Task: estimate the MACE-MPA-0 (machine-learned potential) result for Al<sub>5</sub>Ni in R-3c.
Answer: cell volume V (hexagonal axes, Z = 6) 530.7 Å³

Q: What does PET-MAD-S 1.6 (machine-learned potential) give for F<sub>6</sub>LiRbZr in P312?
A: The cell volume V is 153.9 Å³ and the number of formula units Z is 1.

Task: estimate the r²SCAN result for Na2AuBr in Fm-3m.
Answer: cell volume V (Z = 4) 390.6 Å³

Task: estimate the r²SCAN result for Mo2AsS2 in P21/m.
Answer: cell volume V (Z = 2) 172.6 Å³